First-principles data

Crystal; Space group; Method; Remark; Result
hexagonal CsLuS2; P63/mmc; r2SCAN+rVV10; -; "unit-cell volume (Z = 2) 217.9 Å³; volume per atom 27.24 Å³"
tetragonal GeS2; P41212; DFT (PBEsol); -; "unit-cell volume (12 atoms) 276.5 Å³; volume per atom 23.05 Å³"
tetragonal GaInAs2; P-4m2; DFT (LDA); -; "unit-cell volume 197.8 Å³; number of formula units Z 2"
monoclinic NaHf4Nb6Sn4C8; P2/m; DFT (r2SCAN); -; "unit-cell volume (23 atoms) 369.6 Å³; volume per atom 16.07 Å³"
tetragonal Sr2TiSnO6; I4/m; optB88-vdW; -; unit-cell volume (Z = 2) 256.6 Å³
monoclinic CrV2O4(O2); Pc; r2SCAN+U; -; "unit-cell volume 168.1 Å³; number of atoms in the cell 18"
rhombohedral Hg3(SO4)S2; R3m; rev-vdW-DF2; -; unit-cell volume (hexagonal axes, 30 atoms) 686.1 Å³
monoclinic CaV2O6; C2/m; DFT (PBEsol); -; "unit-cell volume 265.3 Å³; number of atoms in the cell 18"
PdSn; Pnma; DFT (PBEsol); -; unit-cell volume (Z = 4) 151.8 Å³
MgSn3S2Se2; R-3m; PET-OMAD-S (machine-learned potential); -; "unit-cell volume (hexagonal axes) 561.5 Å³; number of formula units Z 3; volume per atom 23.40 Å³"
orthorhombic NpCu4Si2; Cmmm; DFT (r2SCAN); -; "unit-cell volume 205.2 Å³; number of atoms in the cell 14; volume per atom 14.66 Å³"
monoclinic CsRbLi2Zn2S4; C2; optB88-vdW; -; "unit-cell volume 462.7 Å³; number of formula units Z 2; volume per atom 23.14 Å³"
cubic BaB6; Pm-3m; PET-MAD-S 1.6 (machine-learned potential); -; "unit-cell volume 77.85 Å³; number of atoms in the cell 7; volume per atom 11.12 Å³"
trigonal PdAuSn2; P-3m1; DFT (PBE); -; unit-cell volume (Z = 1) 88.16 Å³
orthorhombic Hg2Cd2SeTe3; Fmm2; DFT (r2SCAN); -; "unit-cell volume 1081 Å³; number of formula units Z 4"
Te4Sb3AsBr4; Cm; PET-MAD-S 1.6+D3(BJ) (machine-learned potential); -; unit-cell volume (Z = 2) 790.6 Å³
monoclinic SrZrSi2O7; C2; DFT (PBEsol); -; "unit-cell volume 283.0 Å³; number of formula units Z 2"
triclinic Ni7PdPt4; P-1; DFT (r2SCAN); -; unit-cell volume (12 atoms) 153.2 Å³
orthorhombic La3BiAs2; Immm; MS1; -; "unit-cell volume 380.8 Å³; number of formula units Z 2"
trigonal ordered In0.5Ga0.5N; P3m1; DFT (PBEsol); -; unit-cell volume (4 atoms) 54.28 Å³
Co2HfGa2; I4/mmm; DFT (PBEsol); -; "unit-cell volume 142.2 Å³; number of formula units Z 2"
rhombohedral GeTiO3; R-3; PET-OMat-S (machine-learned potential); -; "unit-cell volume (hexagonal axes) 436.2 Å³; number of formula units Z 6"
Mo; -; DFT (PBE); -; unit-cell volume (2 atoms) 31.50 Å³
tetragonal ThRu2P2; I4/mmm; DFT (r2SCAN); -; "unit-cell volume 169.8 Å³; number of atoms in the cell 10"
tetragonal LuZrZnCd; I4/mmm; hybrid DFT (HSE06); -; unit-cell volume (16 atoms) 345.5 Å³
tetragonal ScNb2C2N; I4/mmm; DFT (r2SCAN); -; "unit-cell volume (12 atoms) 135.2 Å³; volume per atom 11.27 Å³"
orthorhombic Sc3YGaN5; Imm2; rMS-RPBEl; doubtful: the cell isn't fully relaxed; unit-cell volume (20 atoms) 239.7 Å³
monoclinic Nb4Ru; C2/m; DFT (r2SCAN); -; unit-cell volume (10 atoms) 170.1 Å³
tetragonal Pb2HfTiO6; P4/mmm; WC; -; "unit-cell volume 131.2 Å³; number of formula units Z 1; volume per atom 13.12 Å³"
CsCl-type RuSi; Pm-3m; MACE-MPA-0 (machine-learned potential); -; unit-cell volume (2 atoms) 25.23 Å³
monoclinic Nd2SiO5; P21/c; DFT (r2SCAN); -; unit-cell volume (32 atoms) 442.9 Å³
monoclinic CdHg2Te3; C2; PET-OMAD-S (machine-learned potential); -; unit-cell volume (Z = 2) 361.1 Å³